With vdW-DF, we obtain for Cd4HgSTe4 (Cm) a volume of 36.3 Å³/atom.